First-principles data

r2SCAN+rVV10 predicts that Zr2SeS3 (Pmn21) has a second-order elastic constant C11 of 134 GPa, a second-order elastic constant C12 of 27.9 GPa, a second-order elastic constant C13 of 8.8 GPa, a second-order elastic constant C22 of 133 GPa, a second-order elastic constant C23 of 9.0 GPa and a second-order elastic constant C33 of 34.1 GPa.
r2SCAN+rVV10 gives CsPdH (Cmcm) a second-order elastic constant C11 of 41.2 GPa, a second-order elastic constant C12 of 15.0 GPa, a second-order elastic constant C13 of 8.3 GPa, a second-order elastic constant C22 of 24.3 GPa, a second-order elastic constant C23 of 8.8 GPa and a second-order elastic constant C33 of 68.4 GPa.